{"compound": "monoclinic GaCaF5", "space_group": "C2/c, #15", "system": "spin-unpolarized", "method": "r²SCAN+U", "heat of formation [eV per atom]": -3.50}
{"compound": "triclinic In2AgCuSe2Te2", "space_group": "P1, #1", "method": "hybrid DFT (HSE06)", "calculated min. direct gap [eV]": 0.892}
{"compound": "orthorhombic KMoO6As", "space_group": "Pnma, #62", "method": "DFT (r2SCAN)", "vibrational free energy at 50 K [meV atom⁻¹]": 71, "vibrational free energy at 100 K [meV atom⁻¹]": 69, "vibrational free energy at 200 K [meV atom⁻¹]": 59, "vibrational free energy at 298 K [meV atom⁻¹]": 40, "vibrational free energy at 600 K [meV atom⁻¹]": -50, "vibrational free energy at 1000 K [meV atom⁻¹]": -225}
{"compound": "GeSSe (25% Se)", "space_group": "Pnma, #62", "system": "random solid solution", "method": "hybrid DFT (HSE06)", "calculated band gap including spin-orbit coupling [eV]": 1.60, "calculated bandgap bowing coefficient b [eV]": 0.04}
{"compound": "orthorhombic Bi2Ba2O7", "space_group": "Imma, #74", "system": "T = 600 K", "method": "DFT (r2SCAN)", "frequency below which phonons contribute 50% of κL in 100 nm grains [cm⁻¹]": 54, "frequency below which phonons contribute 90% of κL in 100 nm grains [cm⁻¹]": 274}
{"compound": "monoclinic BiAgBr4", "space_group": "P2/m, #10", "method": "r²SCAN+rVV10", "calculated minimum direct band gap with spin-orbit coupling [eV]": 1.15}
{"compound": "triclinic EuCaP2O7", "space_group": "P-1, #2", "method": "DFT (r2SCAN)", "electron effective mass m* [m0]": 0.55}
{"compound": "monoclinic ZrO2", "space_group": "P21/c, #14", "system": "vacancy–Nb complex (V(Zr)–Nb(Zr))", "method": "hybrid DFT (HSE06)", "remark": "the host may rearrange around Nb_Zr–v_Zr(0); the host may rearrange around v_Zr(-1); v_Zr can rearrange into a lower defect", "complex binding energy for Nb(Zr)^{+} + V(Zr)^{-} ⇌ (Nb(Zr)-V(Zr))^{0} (> 0 is attractive) [eV]": 0.57}
{"compound": "tetragonal AlTi4Si7", "space_group": "I-4m2, #119", "method": "DFT (r2SCAN)", "compression modulus [GPa]": 136}
{"compound": "Zr4C3O", "space_group": "Pm-3m", "method": "DFT (r2SCAN)", "heat of formation [eV per atom]": -1.49}
{"compound": "amorphous lanthanum zirconium titanium oxide (La0.4Zr0.31Ti0.29O1.8)", "method": "r²SCAN+rVV10", "remark": "a learned potential made the glass", "constant-volume specific heat (harmonic approximation, 500 K) [J g⁻¹ K⁻¹]": 0.500, "constant-volume specific heat (harmonic approximation, 600 K) [J g⁻¹ K⁻¹]": 0.514}
{"compound": "tetragonal GaPtLaN", "space_group": "P4/nmm, #129", "system": "+1.2% [100] uniaxial strain", "method": "DFT (r2SCAN)", "volume [Å³/atom]": 17.7}
{"compound": "Ag2HSeI", "space_group": "P21/m", "method": "DFT (PBEsol)", "calculated min. direct gap [eV]": 0.364}
{"compound": "MgZnSn2As4", "space_group": "I-4", "system": "Fe on Sn's site, site 2b at 0 0 0.5, in the growth that favours it most", "method": "r²SCAN+rVV10 with HSE06 band edges", "formation energy at the VBM for charge state 0 [eV]": 1.75, "formation energy at the VBM for charge state -1 [eV]": 2.00, "formation energy at the VBM for charge state -2 [eV]": 3.17}
{"compound": "orthorhombic TiLiKRbOF5", "space_group": "Imm2, #44", "method": "HSE06+BSE", "binding energy of the lowest Q = 0 exciton [eV]": 4.105}
{"compound": "inverse spinel SnZn2O4", "space_group": "Imma, #74", "system": "native O interstitial (O(i)), growth conditions most conducive to defect formation", "method": "r²SCAN with HSE06 band edges", "formation energy at the VBM for charge state +1 [eV]": 2.08, "formation energy at the VBM for charge state 0 [eV]": 3.20, "formation energy at the VBM for charge state -1 [eV]": 6.15, "formation energy at the VBM for charge state -2 [eV]": 8.97}
{"compound": "rutile (TiO2)", "system": "Ti-site vacancy (V(Ti))", "method": "hybrid DFT (HSE06)", "remark": "sensitive to the host's soft mode", "metastable (-/2-) thermodynamic transition level above the valence band edge [eV]": 1.24, "metastable (-/2-) thermodynamic transition level below the conduction band edge [eV]": 2.15, "metastable (2-/3-) thermodynamic transition level above the valence band edge [eV]": 1.35, "metastable (2-/3-) thermodynamic transition level below the conduction band edge [eV]": 2.03, "metastable (3-/4-) thermodynamic transition level above the valence band edge [eV]": 0.32, "metastable (3-/4-) thermodynamic transition level below the conduction band edge [eV]": 3.07}
{"compound": "Ba2ZnInN", "space_group": "P21/m", "method": "r²SCAN+rVV10", "In quadrupolar coupling constant CQ (absolute value) [MHz]": 422, "In NQR frequency ν_NQR (highest line) [MHz]": 68.3, "electric field gradient Vzz at N [×10²¹ V/m²]": 1.82, "asymmetry parameter η of the N EFG tensor": 0.25, "N quadrupolar coupling constant CQ (absolute value) [MHz]": 0.899, "N NQR frequency ν_NQR (highest line) [MHz]": 0.729}
{"compound": "monoclinic AlNbO4", "space_group": "C2/m", "system": "(110) surface", "method": "DFT (r2SCAN)", "surface energy γ [J m⁻²]": 0.98}
{"compound": "tetragonal PdCaP", "space_group": "I41md, #109", "method": "DFT (r2SCAN)", "unscreened Drude plasma frequency ħω_p [eV]": 4.17, "unscreened plasma energy (minimum over polarisation directions) [eV]": 3.89, "width of the transparent window on the high-energy side of the plasmon [eV]": 0.00, "opaque-surface solar absorptance α_sol [%]": 50, "visible transmittance T_vis at a film thickness of 10 nm [%]": 36}
{"compound": "orthorhombic RhW3Nb4", "space_group": "Pmmm, #47", "method": "DFT (r2SCAN)", "calculated band-gap energy [eV]": 0.00}
{"compound": "monoclinic Au2KRb3Sb2", "space_group": "Pm, #6", "method": "r²SCAN+rVV10", "electron m* (∥ b) [m0]": 0.23, "me* (14° from [10−1]) [m0]": 0.61, "me* (10° from [101]) [m0]": 0.74}
{"compound": "TiV8", "space_group": "I4/mmm", "method": "DFT (r2SCAN)", "resistivity × MFP, worst axis [×10⁻¹⁶ Ω m²]": 11.6}
{"compound": "monoclinic C2H4AgN3S2", "space_group": "P21/c, #14", "method": "r²SCAN+rVV10", "energy above hull (E_hull) [meV atom⁻¹]": 89, "atomization energy per atom [eV per atom]": 4.16, "ρ [g/cm3]": 2.67}